## AlAs₄GaIn₂ (Pmm2)
PBE results
unit cell volume: 211.7 Å³
number of formula units Z: 1
volume per atom: 26.46 Å³

## damiaoite (In₂Pt)
r2SCAN results
unit cell volume: 262.9 Å³
number of formula units Z: 4
volume per atom: 21.91 Å³

## Al₂Co₃W (P4/mmm)
r2SCAN+rVV10 results
unit cell volume: 69.89 Å³
number of atoms in the cell: 6

## AsGaTa (C2/m)
r2SCAN results
unit cell volume (12 atoms): 195.5 Å³

## N₂OTa₂ (Ibca)
r2SCAN results
unit cell volume (80 atoms): 932.0 Å³

## AlB₅N₆ (P3m1)
PBE results
unit cell volume (Z = 1): 80.57 Å³

## Al₃C₃Sc (R3m)
r2SCAN+rVV10 results
unit cell volume (hexagonal axes, 21 atoms): 243.6 Å³
volume per atom: 11.60 Å³

## Se₄SiSn₂ (Pc)
r2SCAN results
unit cell volume: 443.4 Å³
number of formula units Z: 2